Computed values

At the r²SCAN shifted to the HSE06 gap + spin-orbit coupling level, Bi2MgTiO6 (P21/c) shows a refractive index n along [010] at λ = 589 nm of 2.66, an index of refraction at 589 nm for light polarized perpendicular to the ab-plane of 2.69 and an a-axis refractive index at 589 nm of 2.74. At the r²SCAN shifted to the HSE06 gap level, KC3O4N3 (C2/m) shows a refractive index at 589 nm at 45° to the c axis of 1.57, a n(589 nm) at 23° from the a axis of 2.49 and a refractive index n along [010] at λ = 589 nm of 3.78.